{"formula": "NaCuMnCl5", "sg": "C2/c, No. 15", "xc": "r2SCAN+U+rVV10", "EFG V_zz (Na) [×10²¹ V/m²]": 0.90, "(V_xx − V_yy)/V_zz at the Na site": 0.29, "Na quadrupolar coupling constant C_Q (absolute value) [MHz]": 2.25, "highest NQR transition frequency for Na [MHz]": 1.14, "EFG V_zz (Cu) [×10²¹ V/m²]": -12.9, "(V_xx − V_yy)/V_zz at the Cu site": 0.08}
{"formula": "C7H13BF3N", "sg": "P21/m, No. 11", "xc": "r2SCAN+rVV10", "EFG V_zz (B) [×10²¹ V/m²]": -0.038, "(V_xx − V_yy)/V_zz at the B site": 0.18, "B quadrupolar coupling constant C_Q (absolute value) [MHz]": 0.037, "highest NQR transition frequency for B [MHz]": 0.019, "EFG V_zz (N) [×10²¹ V/m²]": -4.45, "(V_xx − V_yy)/V_zz at the N site": 0.03}
{"formula": "Sr2MgPt4Al3", "sg": "P-4m2, No. 115", "xc": "DFT-r2SCAN", "EFG V_zz (Sr) [×10²¹ V/m²]": -1.84, "(V_xx − V_yy)/V_zz at the Sr site": 0.97, "Sr quadrupolar coupling constant C_Q (absolute value) [MHz]": 13.6, "highest NQR transition frequency for Sr [MHz]": 2.08, "EFG V_zz (Mg) [×10²¹ V/m²]": 1.09, "(V_xx − V_yy)/V_zz at the Mg site": 0.00}
{"formula": "MgInCrO4", "sg": "P4122, No. 91", "xc": "r2SCAN+U", "EFG V_zz (Mg) [×10²¹ V/m²]": -0.64, "(V_xx − V_yy)/V_zz at the Mg site": 0.44, "Mg quadrupolar coupling constant C_Q (absolute value) [MHz]": 3.08, "highest NQR transition frequency for Mg [MHz]": 0.893, "EFG V_zz (In) [×10²¹ V/m²]": -3.17, "(V_xx − V_yy)/V_zz at the In site": 0.94}
{"formula": "Cs3Ba(AsO4)2", "sg": "C2/m, No. 12", "xc": "DFT-r2SCAN", "EFG V_zz (Ba) [×10²¹ V/m²]": 2.18, "(V_xx − V_yy)/V_zz at the Ba site": 0.46, "Ba quadrupolar coupling constant C_Q (absolute value) [MHz]": 12.4, "highest NQR transition frequency for Ba [MHz]": 6.42, "EFG V_zz (As) [×10²¹ V/m²]": 3.02, "(V_xx − V_yy)/V_zz at the As site": 0.06}
{"formula": "Cs2Al2ZrMo6O24", "sg": "P-1, No. 2", "xc": "DFT-r2SCAN", "EFG V_zz (Cs) [×10²¹ V/m²]": 5.28, "(V_xx − V_yy)/V_zz at the Cs site": 0.46, "Cs quadrupolar coupling constant C_Q (absolute value) [MHz]": 0.438, "highest NQR transition frequency for Cs [MHz]": 0.092, "EFG V_zz (Zr) [×10²¹ V/m²]": 1.56, "(V_xx − V_yy)/V_zz at the Zr site": 0.26}
{"formula": "BaLaAgTe3", "sg": "Cmcm, No. 63", "xc": "r2SCAN+rVV10", "EFG V_zz (Ag) [×10²¹ V/m²]": -1.80, "(V_xx − V_yy)/V_zz at the Ag site": 0.84, "EFG V_zz (Ba) [×10²¹ V/m²]": -3.60, "(V_xx − V_yy)/V_zz at the Ba site": 0.07, "Ba quadrupolar coupling constant C_Q (absolute value) [MHz]": 20.6, "highest NQR transition frequency for Ba [MHz]": 10.3}
{"formula": "NaLaScNbO6", "sg": "C2/m, No. 12", "xc": "DFT-r2SCAN", "EFG V_zz (Nb) [×10²¹ V/m²]": 2.48, "(V_xx − V_yy)/V_zz at the Nb site": 0.45, "Nb quadrupolar coupling constant C_Q (absolute value) [MHz]": 19.2, "highest NQR transition frequency for Nb [MHz]": 3.15}
{"formula": "Cs3UF8", "sg": "P63mc, No. 186", "xc": "r2SCAN+U", "EFG V_zz (Cs) [×10²¹ V/m²]": -6.19, "(V_xx − V_yy)/V_zz at the Cs site": 0.00, "Cs quadrupolar coupling constant C_Q (absolute value) [MHz]": 0.514, "highest NQR transition frequency for Cs [MHz]": 0.110}
{"formula": "Ba3MgZn", "sg": "Cmcm, No. 63", "xc": "DFT-r2SCAN", "EFG V_zz (Mg) [×10²¹ V/m²]": 0.11, "(V_xx − V_yy)/V_zz at the Mg site": 0.09, "Mg quadrupolar coupling constant C_Q (absolute value) [MHz]": 0.512, "highest NQR transition frequency for Mg [MHz]": 0.153, "EFG V_zz (Zn) [×10²¹ V/m²]": 0.73, "(V_xx − V_yy)/V_zz at the Zn site": 0.13}
{"formula": "Ti2Rh3Zn", "sg": "P-3m1, No. 164", "xc": "DFT-r2SCAN", "EFG V_zz (Zn) [×10²¹ V/m²]": 0.30, "(V_xx − V_yy)/V_zz at the Zn site": 0.00, "Zn quadrupolar coupling constant C_Q (absolute value) [MHz]": 0.872, "highest NQR transition frequency for Zn [MHz]": 0.262}
{"formula": "Ag6InGa", "sg": "R-3, No. 148", "xc": "DFT-r2SCAN", "EFG V_zz (Ag) [×10²¹ V/m²]": 3.48, "(V_xx − V_yy)/V_zz at the Ag site": 0.67, "EFG V_zz (In) [×10²¹ V/m²]": 11.0, "(V_xx − V_yy)/V_zz at the In site": 0.01, "In quadrupolar coupling constant C_Q (absolute value) [MHz]": 206, "highest NQR transition frequency for In [MHz]": 34.3}
{"formula": "Ta5Mo4Pd", "sg": "P4/mmm", "xc": "DFT-r2SCAN", "EFG V_zz (Pd) [×10²¹ V/m²]": -5.48, "(V_xx − V_yy)/V_zz at the Pd site": 0.00, "Pd quadrupolar coupling constant C_Q (absolute value) [MHz]": 87.5, "highest NQR transition frequency for Pd [MHz]": 26.2}
{"formula": "Pd2RuF8", "sg": "C2/m, No. 12", "xc": "DFT-r2SCAN", "EFG V_zz (Ru) [×10²¹ V/m²]": 17.5, "(V_xx − V_yy)/V_zz at the Ru site": 0.13, "Ru quadrupolar coupling constant C_Q (absolute value) [MHz]": 194, "highest NQR transition frequency for Ru [MHz]": 58.1}
{"formula": "Fe3RhIr", "sg": "Cmcm, No. 63", "xc": "DFT-r2SCAN", "EFG V_zz (Rh) [×10²¹ V/m²]": 1.43, "(V_xx − V_yy)/V_zz at the Rh site": 0.01}
{"formula": "Y3CuN", "sg": "Cmcm, No. 63", "xc": "DFT-r2SCAN", "EFG V_zz (Cu) [×10²¹ V/m²]": 4.31, "(V_xx − V_yy)/V_zz at the Cu site": 0.02, "Cu quadrupolar coupling constant C_Q (absolute value) [MHz]": 22.9, "highest NQR transition frequency for Cu [MHz]": 11.5, "EFG V_zz (N) [×10²¹ V/m²]": 0.85, "(V_xx − V_yy)/V_zz at the N site": 0.48}